Calculated properties

## FeOTe (space group Pmma)
r2SCAN+rVV10 results
density of states at the Fermi level with spin-orbit coupling: 0.58 per eV per atom

## Pd6AuZn (space group P4/mmm)
r2SCAN results
density of states at the Fermi level with spin-orbit coupling: 1.02 per eV per atom